r2SCAN+rVV10 with HSE06 band edges gives a film of orthorhombic GeS(001) on rhombohedral GeTe(11-20) a conduction-band offset (GeS minus GeTe) of 0.66 eV.

r2SCAN+rVV10 with HSE06 band edges predicts that a film of cubic antiperovskite Sr3BiN(110) on monoclinic ZrSe3(001) has a conduction-band offset (Sr3BiN minus ZrSe3) of 0.376 eV.

r2SCAN+rVV10 with HSE06 band edges predicts that P63mc ZnO(10-10) on P-3m1 CaZn2As2(10-11) has a conduction-band offset (ZnO minus CaZn2As2) of -1.27 eV.

r2SCAN+rVV10 with HSE06 band edges gives a film of rhombohedral GeTe(11-20) on B3 AlSb(110) a conduction-band offset (GeTe minus AlSb) of -0.51 eV.